First-principles data

MgNiO3 (P-31c, trigonal) by r2SCAN+U+rVV10 -> density 4.71 g/cm³, energy above competing phases 92 meV/atom
barium dihydride (P6_3/mmc, hexagonal) by r2SCAN -> gap slope with pressure 62.3 meV/GPa, theoretical gap slope with log volume -1.96 eV, theoretical least direct gap slope with log volume 0.72 eV, hydrostatic bulk modulus 31.4 GPa
Mg5Ga4 (C2/m, monoclinic) by r2SCAN -> absorption of a small sphere in water (400 to 700 nm) 8.4 μm²/μm³, absorption of a small sphere in water (700 to 1350 nm) 4.5 μm²/μm³
GaTi2V2Se8(001) slab (Imm2, orthorhombic), outermost layer 2 Se, subsurface 2 Se and 2 Ti, from the bulk band edges by HSE06 -> surface electron affinity 4.9 eV
C28H16Cu2FeN12 (P-1, triclinic) by HSE06 -> theoretical least direct gap 2.74 eV, theoretical band gap with spin-orbit coupling 2.71 eV
C10H6F2N4 (P-1, triclinic) by r2SCAN+rVV10 shifted to the HSE06 gap -> refractive index at long wavelengths 1.89, electronic permittivity 3.56, refractive index at 589 nm 2.11, birefringence at long wavelengths 0.604, birefringence at 589 nm 0.950, onset of direct absorption at 1 per μm 2.40 eV
CuAl2Se3S (P1, triclinic) by r2SCAN -> electrons per atom (filled shells, Cu 3d) 9.6, band centre from the Fermi level (filled shells, Cu 3d) -2.11 eV, electrons per atom (filled shells, Al 3p) 1.6, electrons per atom (filled shells, Se 4p) 4.6, band centre from the Fermi level (filled shells, Se 4p) -2.51 eV, electrons per atom (filled shells, S 3p) 4.8
RbGa3 (I-4m2, tetragonal) by r2SCAN -> elastic constant (C11) 89.1 GPa, elastic constant (C12) 6.1 GPa, elastic constant (C13) 14.5 GPa, elastic constant (C33) 91.7 GPa, elastic constant (C44) 29.5 GPa, elastic constant (C66) 14.7 GPa
La2NiIr3Al4 (P-4m2, tetragonal) by r2SCAN -> interband ε2 (3 eV) 15, interband ε2 (5 eV) 6.3
YCuSe2 (C2/m), self-trapped hole by r2SCAN (remark: no self-trapped carrier was found) -> trapping energy 0.00 eV
Bi4O4Se3 (Amm2) by r2SCAN -> density 8.65 g/cm³, energy above competing phases 49 meV/atom, cohesive energy 3.46 eV/atom
Ti6IrSn (Pm-3, cubic) by r2SCAN -> net magnetic moment 0.0 μB/atom
PrSm3S6 (P2_1/m, monoclinic) by r2SCAN+rVV10 -> nearest neighbours (Sm–S) 2.71 Å, nearest neighbours (Pr–S) 2.93 Å
Mn3CrO6 (P1, triclinic) by r2SCAN+U -> shear modulus 82.4 GPa, Young's modulus 216 GPa, Poisson ratio 0.31, density 5.10 g/cm³, hydrostatic bulk modulus 187 GPa, universal anisotropy index 0.20
Nb9O21(PO4) (I-4, tetragonal), N_O, at (x, y, z) = (0.05, 0.12, -0.0), Wyckoff 8g by r2SCAN with HSE06 band edges (remark: By its imaginary polar vibration the perfect crystal would distort at 0 K, and these numbers are for the undistorted form) -> emission width at 300 K (electron capture at charge 0) 0.73 eV
Li3AlN2 (Ia-3), C on N's site, site 24d at 0.22 0 0.25, in the growth that favours it most by r2SCAN with HSE06 band edges -> formation energy with Fermi level in mid gap 1.84 eV
Cd2At3Br (Pmm2, orthorhombic) by r2SCAN+rVV10 -> volume 41 Å³/atom
BiInF6 (R-3) by r2SCAN shifted to the HSE06 gap -> refractive index at 589 nm (across c) 1.59, refractive index at 589 nm (along c) 1.61
SrPt2B (P3_212, trigonal), Ga_B, 1-in-9 replacement by r2SCAN -> lattice constant a 5.762 Å, lattice constant c 7.494 Å, mean distance from the doped site to its 4 nearest neighbours 2.437 Å, change in volume per atom 2.396 %
Pd3Cd2 (I4/mmm, tetragonal) by HSE06 -> formation energy -0.5 eV/atom
Zr5N2(112) slab (C2/c, monoclinic) by r2SCAN -> adsorption energy of whole H2O in r2SCAN -1.10 eV
TmWO4Cl (P-1) by r2SCAN -> highest polar longitudinal frequency 1010 cm-1
VMnRuRh (F-43m, cubic) by r2SCAN -> volume 14 Å³/atom
a-Si-Al-O-N (cation ratio Si:Al = 57:43, N/(N+O) = 0.4) by r2SCAN+rVV10 (remark: a learned potential made the glass) -> density 2.868 g/cm³, Young's modulus 152.031 GPa, mean coordination of the cations 4.136, mean bond length 1.755 Å, formation energy -2.222 eV/atom
MnFe3Sn2(PO4)6 (R3) by r2SCAN+U -> bulk modulus 136 GPa
InGaAl4As6 (Pm, monoclinic) by r2SCAN -> lattice constant a 7.044 Å, lattice constant b 4.062 Å, lattice constant c 9.946 Å
Ca2ThS4 (Cmmm, orthorhombic) by PBEsol -> bulk modulus 40 GPa
RuBe2 (P63/mmc) by r2SCAN -> formation energy -0.3 eV/atom
MnSi3P5 (P1) by r2SCAN -> shear modulus 100 GPa, Young's modulus 234 GPa
Ag6SiO4(SO4) (I4_1/amd, tetragonal), 1s core orbital of oxygen, reference: IrO2, in space group 136 by r2SCAN -> binding energy from the valence band top 530.06 eV, binding energy shift 0.06 eV, initial state part of the shift -1.30 eV, screening part of the shift 1.36 eV
SiH (P-3m1, trigonal) by r2SCAN+rVV10 -> mean phonon frequency (Si) 319 cm-1, mean phonon frequency (H) 1117 cm-1
Na2NpGeO6 (P4_2/m, tetragonal) by r2SCAN+U -> field gradient Vzz (Ge) 3.65 ×10²¹ V/m², field gradient's asymmetry (Ge) 0.00, quadrupole coupling size (Ge) 17.3 MHz, highest NQR line (Ge) 2.88 MHz